compound	symmetry	functional	magnetic moment [μB/formula unit]
Cu3GaS4	Pmn21	r²SCAN	0.00